{"compound": "Li2PbWO6", "space_group": "P4/m", "method": "PBEsol", "unit cell volume (10 atoms) [Å³]": 119.7, "volume per atom [Å³]": 11.97}
{"compound": "AgHg2SbF6", "space_group": "P-31m", "method": "r2SCAN+rVV10", "volume of the conventional unit cell [Å³]": 156.0, "number of atoms in the cell": 10}